Calculated properties

- InNaS2 (space group P-3m1): PBEsol single-crystal elastic constant C13 20.28 GPa, single-crystal elastic constant C33 89.24 GPa, single-crystal elastic constant C44 19.26 GPa, νH 0.275, polycrystalline longitudinal elastic wave velocity vl 4.637 km/s, vt (polycrystal) 2.585 km/s
- Cu2InN (space group R-3m): PBEsol single-crystal elastic constant C13 85.95 GPa, single-crystal elastic constant C33 133.3 GPa, single-crystal elastic constant C44 29.66 GPa, intraband plasma frequency ωp (isotropic average) 6.571 eV, Drude ħω_p (ab-plane component) 7.388 eV, direction-averaged ρλ 8.579 10⁻¹⁶ Ω m²
- GeTi3 (space group I4/mmm): BEEF-vdW single-crystal elastic constant C13 78.73 GPa, single-crystal elastic constant C33 209.1 GPa, single-crystal elastic constant C44 83.86 GPa, νH 0.281
- N2YZr (space group R-3m): PBEsol single-crystal elastic constant C13 125.9 GPa, single-crystal elastic constant C33 414.1 GPa, single-crystal elastic constant C44 170.1 GPa, intraband plasma frequency ωp (isotropic average) 6.207 eV, Drude ħω_p (ab-plane component) 6.098 eV, c-axis Drude plasma frequency 6.418 eV
- Mg3Cd3Se2Te4 (space group P3m1): PBEsol single-crystal elastic constant C13 28.77 GPa, single-crystal elastic constant C33 63.09 GPa, single-crystal elastic constant C44 11.64 GPa, νH 0.354, polycrystalline longitudinal elastic wave velocity vl 3.507 km/s, vt (polycrystal) 1.666 km/s
- InMgRh2 (space group P4/mmm): HSE06 single-crystal elastic constant C13 102.6 GPa, single-crystal elastic constant C33 239.1 GPa, single-crystal elastic constant C44 91.84 GPa, νH 0.265, polycrystalline longitudinal elastic wave velocity vl 5.290 km/s, vt (polycrystal) 2.990 km/s
- GaNaSe2 (space group P-3m1): PBEsol single-crystal elastic constant C13 20.28 GPa, single-crystal elastic constant C33 79.92 GPa, single-crystal elastic constant C44 19.42 GPa, νH 0.288, polycrystalline longitudinal elastic wave velocity vl 4.028 km/s, vt (polycrystal) 2.199 km/s
- GdSc4 (space group I4/mmm): PBEsol (remark: not the ground state) single-crystal elastic constant C13 42.36 GPa, single-crystal elastic constant C33 64.00 GPa, single-crystal elastic constant C44 33.94 GPa, largest single-site spin moment (m_max) 7.149 Bohr magnetons, νH 0.296, polycrystalline longitudinal elastic wave velocity vl 4.244 km/s
- AlFe6Si (space group P4/mmm): PBEsol single-crystal elastic constant C13 179.2 GPa, single-crystal elastic constant C33 232.8 GPa, single-crystal elastic constant C44 142.5 GPa, largest single-site spin moment (m_max) 2.324 Bohr magnetons, νH 0.333
- IrPt2 (space group P-3m1): PBEsol single-crystal elastic constant C13 227.2 GPa, single-crystal elastic constant C33 518.4 GPa, single-crystal elastic constant C44 123.6 GPa, νH 0.339, polycrystalline longitudinal elastic wave velocity vl 4.653 km/s, vt (polycrystal) 2.299 km/s
- As4CdSi2Zn (space group I-4): PBEsol single-crystal elastic constant C13 55.23 GPa, single-crystal elastic constant C33 99.60 GPa, single-crystal elastic constant C44 49.95 GPa, νH 0.275, polycrystalline longitudinal elastic wave velocity vl 4.963 km/s, vt (polycrystal) 2.764 km/s
- AlAuZr (space group P-6m2): PBEsol single-crystal elastic constant C13 96.26 GPa, single-crystal elastic constant C33 160.5 GPa, single-crystal elastic constant C44 73.94 GPa, intraband plasma frequency ωp (isotropic average) 4.174 eV, Drude ħω_p (ab-plane component) 3.545 eV, c-axis Drude plasma frequency 5.208 eV